{"compound": "HfMoSi", "space_group": "P3m1", "method": "DFT-LDA", "conventional cell volume [Å³]": 50.83, "number of atoms in the cell": 3}
{"compound": "CrF3·9H2O", "space_group": "R3", "method": "r²SCAN+U+rVV10", "conventional cell volume (hexagonal axes) [Å³]": 800.7, "number of atoms in the cell": 93}
{"compound": "monoclinic Na5Cr3O8", "space_group": "C2", "method": "r²SCAN+U", "unit cell volume (Z = 2) [Å³]": 331.5}
{"compound": "monoclinic CsBr4Cl", "space_group": "P2_1/m", "method": "r²SCAN+rVV10", "conventional cell volume [Å³]": 415.3, "number of formula units Z": 2}
{"compound": "orthorhombic Hf3MnN", "space_group": "Cmcm", "method": "DFT (PBEsol)", "unit cell volume [Å³]": 303.7, "number of atoms in the cell": 20}
{"compound": "hexagonal YSn3N4", "space_group": "P6_3/mmc", "method": "PET-OMAD-S (machine-learned potential)", "cell volume V (Z = 2) [Å³]": 227.2}
{"compound": "YRh", "space_group": "P63/mmc", "method": "HSE03", "unit-cell volume (4 atoms) [Å³]": 87.83}
{"compound": "trigonal YCuZnP2", "space_group": "P3m1", "method": "DFT (r2SCAN)", "cell volume [Å³]": 88.55, "number of formula units Z": 1}
{"compound": "monoclinic V2SnPtS7Te", "space_group": "Cm", "method": "SevenNet-0 (machine-learned potential)", "unit cell volume [Å³]": 508.7, "number of formula units Z": 2}
{"compound": "orthorhombic La3Ni9Si2", "space_group": "Immm", "method": "DFT (r2SCAN)", "unit-cell volume [Å³]": 449.4, "number of atoms in the cell": 28}
{"compound": "monoclinic CsKAl2Te4", "space_group": "C2", "method": "PET-OMAD-S (machine-learned potential)", "unit cell volume [Å³]": 603.2, "number of formula units Z": 2}
{"compound": "cubic Sc6Al2N", "space_group": "Fm-3m", "method": "DFT (PBEsol)", "cell volume (Z = 4) [Å³]": 677.5}